Calculated properties

Q: What does HSE give for Cd2 F9 Mn1 Rb3 in P-3m1?
A: The sizes of the largest moments within atomic spheres (Mn) is 4.26 μB.

Task: estimate the HSE result for Sr8Co8O23 in I4mm.
Answer: sizes of the largest moments within atomic spheres (Co) 3.01 μB and sizes of the largest moments within atomic spheres (O) 0.32 μB